Calculated properties

Crystal	Space group	Theory	Remark	Result
hexagonal Al₃PdLa₃Si₂	P6̄2m, hexagonal	DFT-r2SCAN	-	energy above hull (E_hull) 62 meV/atom; atomization energy per atom 4.73 eV per atom; Fermi-level density of states 0.49 per eV per atom; band value of the electronic specific heat coefficient 10.35 mJ/(mol K²); volumetric mass density 5.46 g cm⁻³
orthorhombic ordered V₃Sn₀.₇₅Si₀.₂₅	Pmmm, orthorhombic	DFT-r2SCAN	-	energy above hull (E_hull) 34 meV/atom; atomization energy per atom 4.61 eV per atom; Fermi-level density of states 0.87 per eV per atom; band value of the electronic specific heat coefficient 8.20 mJ/(mol K²); volumetric mass density 7.04 g cm⁻³; formation energy per atom including spin-orbit coupling -0.204 eV per atom
trigonal ErLi₃Sb₂	P3̄m1, trigonal	DFT-r2SCAN	4f levels left out	energy above hull (E_hull) 0.0 meV/atom; Fermi-level density of states 0.01 per eV per atom; band value of the electronic specific heat coefficient 0.12 mJ/(mol K²); volumetric mass density 5.70 g cm⁻³; formation energy per atom including spin-orbit coupling -0.950 eV per atom
tetragonal PdCoYGe₂	I4̄m2, tetragonal	DFT-r2SCAN	-	energy above hull (E_hull) 9 meV/atom; atomization energy per atom 4.83 eV per atom; Fermi-level density of states 0.37 per eV per atom; band value of the electronic specific heat coefficient 4.40 mJ/(mol K²); volumetric mass density 7.71 g cm⁻³
monoclinic Al₇Mn₅Y	Cm, monoclinic	DFT-r2SCAN	-	energy above hull (E_hull) 60 meV/atom; atomization energy per atom 3.82 eV per atom; Fermi-level density of states 0.55 per eV per atom; band value of the electronic specific heat coefficient 17.0 mJ/(mol K²); volumetric mass density 4.52 g cm⁻³
trigonal Ga₂MnV₃C₂	P3m1, trigonal	DFT-r2SCAN	-	energy above hull (E_hull) 33 meV/atom; atomization energy per atom 5.25 eV per atom; Fermi-level density of states 0.45 per eV per atom; band value of the electronic specific heat coefficient 8.48 mJ/(mol K²); volumetric mass density 6.57 g cm⁻³
BaAuSb3	P21/m	r²SCAN+rVV10	-	energy above hull (E_hull) 88 meV/atom; atomization energy per atom 3.43 eV per atom; Fermi-level density of states 0.36 per eV per atom; band value of the electronic specific heat coefficient 4.20 mJ/(mol K²); volumetric mass density 7.94 g cm⁻³; formation energy per atom including spin-orbit coupling -0.552 eV per atom
tetragonal AuMgBa	P4/nmm, tetragonal	DFT-r2SCAN	-	energy above hull (E_hull) 1 meV/atom; atomization energy per atom 2.97 eV per atom; Fermi-level density of states 0.75 per eV per atom; band value of the electronic specific heat coefficient 5.31 mJ/(mol K²); volumetric mass density 6.52 g cm⁻³; formation energy per atom including spin-orbit coupling -0.596 eV per atom